Calculated properties

## Al₀.₅₉Sc₀.₂₇Ti₀.₀₉Si₀.₀₅O₁.₅₇ glass
HSE results
remark: a learned potential made the glass
calculated band gap (tail states included): 4.670 eV

## amorphous Si43.5Al40.5Y16 oxynitride with 25% N
HSE results
remark: a learned potential made the glass
calculated band gap (tail states included): 4.25 eV